Formula; Symmetry; Case; Theory; Remark; Result
N2VZr; Pmma; constrained to the ZrTiN2 lattice; hybrid DFT (HSE06); -; "density of electronic states g(E) within roughly 0.2 eV on either side of the Fermi level 0.212 states/eV per atom; DOS spin polarization near E_F -16.53 %; highest spin moment of any atom 1.366 μB"
Pb2VO2F5; P-1; holes; HSE06 with spin–orbit coupling; -; "thermoelectric power (TEP) at 300 K with doping of 1e+18 per cubic centimetre 648 μV/K; thermoelectric power (TEP) at 300 K with doping of 1e+19 per cubic centimetre 450 μV/K; thermoelectric power (TEP) at 300 K with doping of 1e+20 per cubic centimetre 256 μV/K; thermoelectric power (TEP) at 300 K with doping of 1e+21 per cubic centimetre 84 μV/K"
cubic GaP (110)/monoclinic Al2O3 (100) junction; -; -; r2SCAN+rVV10; -; "work of separation W_sep 0.328 J m⁻²; closest atomic contact across the interface 2.94 Å; dipole-induced potential shift at the interface -0.358 eV"
CaGa5Ni2; Immm; -; DFT (r2SCAN); -; "average Bader charge of Ca 1.41 e; average Bader charge of Ni -0.72 e; average Bader charge of Ga 0.01 e"
VSi2/BeTe (001) metal-semiconductor junction; -; -; r2SCAN with HSE06 band edges; "this method failed a lab check: a barrier's change between two contacts on one III–V crystal; this method failed a lab check: a barrier's change between two nitrides or other such compounds on Si or Ge"; "n-type Schottky barrier 1.65 eV; p-type Schottky barrier 0.760 eV"
Ag5Ca; F-43m; -; DFT (r2SCAN); -; "electrical resistivity due to phonon scattering at 300 K in the direction of highest conductivity, calculated with r²SCAN 12.42 μΩ·cm; ρ_max/ρ_min over crystal directions in r2SCAN 1.00; ρ_ph(77 K) from Ziman's formula with r2SCAN 2.76 μΩ·cm; phonon-limited (1/ρ)(dρ/dT) at T = 300 K from r2SCAN 0.341 % per K; Drude relaxation time at 300 K (r2SCAN) 11.4 fs; unscreened plasma frequency ω_p from the r²SCAN functional 5.88 eV"
Li8PdO6; R-3; -; DFT (r2SCAN); -; "in-plane (ab) electron effective mass 4.2 m₀; electron effective mass along the c axis 3.6 m₀"
As3Ge2TeY6; C2/m; -; r2SCAN+rVV10; -; "ε_2 at 3 eV excluding the intraband (Drude) term 9.0; ε_2 at 5 eV excluding the intraband (Drude) term 9.0"
Nb2NiRuSn2; I-42d; C on the Sn site (CSn); r2SCAN with HSE06 band edges; -; "unpaired-spin count for q = +4 0.00; unpaired-spin count for q = +3 1; unpaired-spin count for q = +2 0.00; unpaired-spin count for q = 0 0.00"
C12H14Cl2N2OS; P-1; -; r2SCAN+rVV10; -; "electric field gradient V_zz at O -15.2 ×10²¹ V/m²; oxygen electric field gradient (EFG) asymmetry parameter 0.08; O NQCC (absolute value) 9.44 MHz; highest ν_NQR(O) 2.83 MHz; electric field gradient V_zz at S 20.4 ×10²¹ V/m²; sulfur electric field gradient (EFG) asymmetry parameter 0.73"
silicon aluminum oxynitride glass (Si0.68Al0.32O0.439N0.934); -; -; r2SCAN+rVV10; "a learned potential made the glass; this method failed its lab check; its conductivities tend to be low"; "κ_AF at 300 K 1.30 W/(m·K); thermal diffusivity coefficient at 300 K 0.619 mm²/s"
BaNp2O6Sr; Cmmm; -; r2SCAN+U; -; total magnetic moment per atom 0.00 μB/atom